crystal; symmetry; system; method; remark; result
SrSiN₂; P2₁/c; N-on-Si antisite defect, growth conditions most conducive to defect formation; r2SCAN with HSE06 band edges; -; ΔEf(q = +1) with the Fermi energy at the VBM 5.67 eV
fergusonite YNbO4; C2/c; Cl on O's site, site 8f at 0.16 0.29 0.66, in the growth that favours it most; r2SCAN with HSE06 band edges; further charges may be stable; "ΔEf(q = +1) with the Fermi energy at the VBM -1.36 eV; ΔEf(q = 0) with the Fermi energy at the VBM 2.46 eV; ΔEf(q = -1) with the Fermi energy at the VBM 6.60 eV"
chalcopyrite ZnGeP₂; -; P-on-Zn antisite defect, growth conditions most conducive to defect formation; r2SCAN with HSE06 band edges; -; "ΔEf(q = +3) with the Fermi energy at the VBM 0.62 eV; ΔEf(q = +2) with the Fermi energy at the VBM 0.74 eV; ΔEf(q = +1) with the Fermi energy at the VBM 1.22 eV; ΔEf(q = 0) with the Fermi energy at the VBM 2.33 eV; ΔEf(q = -1) with the Fermi energy at the VBM 3.65 eV; ΔEf(q = -2) with the Fermi energy at the VBM 5.68 eV"
wurtzite-stannite Cu₂ZnGeS₄; Pmn2₁; F at the S position, Wyck. 2a, frac. coords. 0 0.34 0.87, most defect-favoring growth limit; r2SCAN with HSE06 band edges; -; "ΔEf(q = +1) with the Fermi energy at the VBM 0.75 eV; ΔEf(q = -1) with the Fermi energy at the VBM 2.46 eV"
baddeleyite-type TiO2; P21/c; interstitial O, in the growth that favours it most; r2SCAN with HSE06 band edges; -; "ΔEf(q = +2) with the Fermi energy at the VBM 1.38 eV; ΔEf(q = +1) with the Fermi energy at the VBM 2.23 eV; ΔEf(q = 0) with the Fermi energy at the VBM 3.50 eV; ΔEf(q = -1) with the Fermi energy at the VBM 6.01 eV; ΔEf(q = -2) with the Fermi energy at the VBM 7.75 eV"
MgZn4O5; P3m1; F on O's site, site 1b at 1/3 2/3 0.22, in the growth that favours it most; r2SCAN with HSE06 band edges; -; "ΔEf(q = +1) with the Fermi energy at the VBM -1.55 eV; ΔEf(q = 0) with the Fermi energy at the VBM 1.12 eV"
trigonal GeSb₄Te₇; -; Sb monovacancy, Wyckoff 2d, x = 1/3, y = 2/3, z = 0.15, chemical potentials most favourable to this defect; r2SCAN+rVV10 with HSE06 band edges; -; "ΔEf(q = 0) with the Fermi energy at the VBM 0.15 eV; ΔEf(q = -1) with the Fermi energy at the VBM 0.15 eV; ΔEf(q = -2) with the Fermi energy at the VBM 0.15 eV; ΔEf(q = -3) with the Fermi energy at the VBM 0.16 eV"
sillimanite (Al2SiO5); Pnma; F on O's site, site 4c at 0.0 0.25 0.52, in the growth that favours it most; r2SCAN with HSE06 band edges; -; "ΔEf(q = +1) with the Fermi energy at the VBM -2.78 eV; ΔEf(q = 0) with the Fermi energy at the VBM 2.96 eV; ΔEf(q = -1) with the Fermi energy at the VBM 7.82 eV"
WMoTe₂Se₂; P6̄m2; N at the Te position, growth conditions most conducive to defect formation; r2SCAN+rVV10 with HSE06 band edges; -; "ΔEf(q = 0) with the Fermi energy at the VBM 1.28 eV; ΔEf(q = -1) with the Fermi energy at the VBM 1.81 eV"
beta-NaGaO₂; -; Yb at the Na position, growth conditions most conducive to defect formation; r2SCAN with HSE06 band edges; further charges may be stable; "ΔEf(q = +2) with the Fermi energy at the VBM -5.33 eV; ΔEf(q = +1) with the Fermi energy at the VBM -2.84 eV"
spinel Y₂ZnSe₄; -; Zn monovacancy, growth conditions most conducive to defect formation; r2SCAN+rVV10 with HSE06 band edges; -; "ΔEf(q = +2) with the Fermi energy at the VBM 1.88 eV; ΔEf(q = -2) with the Fermi energy at the VBM 2.69 eV"
Al₅C₃N; P6₃/mmc; Mg at the Al position, Wyckoff 4f, x = 1/3, y = 2/3, z = 0.05, chemical potentials most favourable to this defect; r2SCAN with HSE06 band edges; -; "ΔEf(q = 0) with the Fermi energy at the VBM 1.42 eV; ΔEf(q = -1) with the Fermi energy at the VBM 1.50 eV"
Ba(OH)I; Pnma; I vacancy, in the growth that favours it most; r2SCAN+rVV10 with HSE06 band edges; -; "ΔEf(q = +1) with the Fermi energy at the VBM -1.92 eV; ΔEf(q = 0) with the Fermi energy at the VBM 1.92 eV; ΔEf(q = -1) with the Fermi energy at the VBM 6.72 eV; ΔEf(q = -2) with the Fermi energy at the VBM 12.47 eV"
tungsten molybdenum selenide (W₇MoSe₁₆); P6̄m2; N at the Se position, Wyckoff position 6n (0.83, 0.17, 0.13), chemical-potential limit that minimizes the defect formation energy; r2SCAN+rVV10 with HSE06 band edges; -; "ΔEf(q = 0) with the Fermi energy at the VBM 1.44 eV; ΔEf(q = -1) with the Fermi energy at the VBM 1.77 eV"
Na₄GeO₄; P1̄; Cl at the O position, Wyckoff position 2i (0.35, 0.85, 0.93), at the chemical potential limit that most favours the defect; r2SCAN with HSE06 band edges; -; "ΔEf(q = +1) with the Fermi energy at the VBM -1.11 eV; ΔEf(q = -1) with the Fermi energy at the VBM 6.24 eV"
La3YO6; R-3; F on O's site, site 18f at 0.03 0.21 0.41, in the growth that favours it most; r2SCAN with HSE06 band edges; -; "ΔEf(q = +1) with the Fermi energy at the VBM -3.95 eV; ΔEf(q = 0) with the Fermi energy at the VBM 1.00 eV; ΔEf(q = -1) with the Fermi energy at the VBM 6.12 eV"
Ge8Se7S; P-1; S on Se's site, site 2i at 0.39 0.41 0.65, in the growth that favours it most; r2SCAN+rVV10 with HSE06 band edges; -; ΔEf(q = 0) with the Fermi energy at the VBM 0.02 eV
Si₂Se; Cmcm; Si monovacancy, Wyckoff position 4c at (0, 0.6, 0.25), growth conditions giving the defect its lowest formation energy; r2SCAN+rVV10 with HSE06 band edges; -; "ΔEf(q = +1) with the Fermi energy at the VBM 2.73 eV; ΔEf(q = 0) with the Fermi energy at the VBM 2.32 eV; ΔEf(q = -1) with the Fermi energy at the VBM 3.16 eV; ΔEf(q = -2) with the Fermi energy at the VBM 3.69 eV"
Zn2Ge2As3P; C2; Ce on Zn's site, in the growth that favours it most; r2SCAN with HSE06 band edges; -; "ΔEf(q = +2) with the Fermi energy at the VBM 2.41 eV; ΔEf(q = +1) with the Fermi energy at the VBM 2.30 eV"
magnesium zinc phosphide (Mg₂ZnP₂); P3m1; O at the P position, 1c (2/3, 1/3, 0.13), at the chemical potentials most favorable to the defect; r2SCAN with HSE06 band edges; -; "ΔEf(q = +1) with the Fermi energy at the VBM 0.33 eV; ΔEf(q = -1) with the Fermi energy at the VBM 3.38 eV"
lanthanum zinc aluminum sulfide (La₃ZnAlS₇); P6₃; H interstitial defect, growth conditions most conducive to defect formation; r2SCAN with HSE06 band edges; -; "ΔEf(q = +1) with the Fermi energy at the VBM -0.19 eV; ΔEf(q = -1) with the Fermi energy at the VBM 3.69 eV"
MgCd3Se4; P-43m; Cd on Se's site, in the growth that favours it most; r2SCAN+rVV10 with HSE06 band edges; -; ΔEf(q = +2) with the Fermi energy at the VBM -0.25 eV
orthorhombic AgGaS₂; -; Sr at the Ag position, growth conditions most conducive to defect formation; r2SCAN with HSE06 band edges; -; "ΔEf(q = +1) with the Fermi energy at the VBM 0.03 eV; ΔEf(q = 0) with the Fermi energy at the VBM 2.38 eV; ΔEf(q = -1) with the Fermi energy at the VBM 5.17 eV"
bismuthinite (Bi₂S₃); -; Bi monovacancy, Wyckoff position 4c at (0.01, 0.25, 0.17), growth conditions giving the defect its lowest formation energy; r2SCAN+rVV10 with HSE06 band edges; -; "ΔEf(q = +3) with the Fermi energy at the VBM -1.20 eV; ΔEf(q = +2) with the Fermi energy at the VBM -0.40 eV; ΔEf(q = +1) with the Fermi energy at the VBM 0.12 eV; ΔEf(q = 0) with the Fermi energy at the VBM 1.79 eV; ΔEf(q = -1) with the Fermi energy at the VBM 2.59 eV; ΔEf(q = -2) with the Fermi energy at the VBM 4.38 eV"
potassium scandium oxide (KScO₂); R3̄m; Fe at the Sc position, growth conditions most conducive to defect formation; r2SCAN with HSE06 band edges; -; "ΔEf(q = +2) with the Fermi energy at the VBM -1.73 eV; ΔEf(q = 0) with the Fermi energy at the VBM 0.95 eV; ΔEf(q = -1) with the Fermi energy at the VBM 4.47 eV; ΔEf(q = -2) with the Fermi energy at the VBM 9.74 eV; ΔEf(q = -3) with the Fermi energy at the VBM 15.98 eV"
zircon-type YPO₄; -; O monovacancy, growth conditions most conducive to defect formation; r2SCAN with HSE06 band edges; further charges may be stable; "ΔEf(q = +2) with the Fermi energy at the VBM -4.36 eV; ΔEf(q = +1) with the Fermi energy at the VBM -1.37 eV; ΔEf(q = 0) with the Fermi energy at the VBM 1.25 eV; ΔEf(q = -1) with the Fermi energy at the VBM 8.12 eV"
copper magnesium gallium sulfide (CuMg₂GaS₄); I4̄2m; Mg monovacancy, growth conditions most conducive to defect formation; r2SCAN with HSE06 band edges; further charges may be stable; "ΔEf(q = +2) with the Fermi energy at the VBM 2.18 eV; ΔEf(q = -1) with the Fermi energy at the VBM 2.42 eV; ΔEf(q = -2) with the Fermi energy at the VBM 3.96 eV"
ZnGaAsS; R3m; interstitial H, in the growth that favours it most; r2SCAN with HSE06 band edges; -; "ΔEf(q = +1) with the Fermi energy at the VBM 1.08 eV; ΔEf(q = -1) with the Fermi energy at the VBM 3.31 eV"
CdZn3O4; Pmn21; Zn vacancy, site 4b at 0.25 0.34 0.5, in the growth that favours it most; r2SCAN with HSE06 band edges; -; "ΔEf(q = +2) with the Fermi energy at the VBM 3.63 eV; ΔEf(q = +1) with the Fermi energy at the VBM 4.34 eV; ΔEf(q = 0) with the Fermi energy at the VBM 4.86 eV; ΔEf(q = -1) with the Fermi energy at the VBM 5.15 eV; ΔEf(q = -2) with the Fermi energy at the VBM 6.36 eV"
bismuth aluminum selenide (BiAl₂Se₄); P4/nnc; Se monovacancy, growth conditions most conducive to defect formation; r2SCAN+rVV10 with HSE06 band edges; -; ΔEf(q = -4) with the Fermi energy at the VBM 11.96 eV
BaCuScTe₂Se; Cmcm; Mg at the Sc position, growth conditions most conducive to defect formation; r2SCAN+rVV10 with HSE06 band edges; -; "ΔEf(q = 0) with the Fermi energy at the VBM 0.77 eV; ΔEf(q = -1) with the Fermi energy at the VBM 0.78 eV"
β-KBiS₂; -; H interstitial defect, growth conditions most conducive to defect formation; r2SCAN+rVV10 with HSE06 band edges; -; "ΔEf(q = +1) with the Fermi energy at the VBM -0.14 eV; ΔEf(q = -1) with the Fermi energy at the VBM 3.64 eV"